- ordered Hf0.5Zr0.5O2 (space group P-4m2), neutral O vacancy (next to 2 Zr), 24-atom cell: HSE06@PBE calculated widest gap near the Fermi level 3.726 eV, calculated gap between filled and empty levels 2.065 eV